## triclinic Y3AuS6 [P-1, No. 2]
r2SCAN meta-GGA results
shear modulus of elasticity: 28.2 GPa
E: 74.9 GPa
Poisson coefficient: 0.33
mass density: 4.72 g/cm³
hydrostatic bulk modulus: 69.2 GPa
universal anisotropy index A^U: 1.0

## tetragonal Hf2OsZn [P4/mmm, No. 123]
r2SCAN meta-GGA results
compression modulus: 171 GPa